Calculated properties

- Ti5Al3N3 [P3m1, No. 156], compare: mixture: PBEsol Eg (PBEsol) 0.00 eV